Simulation summary

compound  space group  theory  lowest zone-centre optic mode frequency (negative when imaginary) [1/cm]
Al$_2$S$_4$Zn  P$\bar{4}$2m  r2SCAN  117.4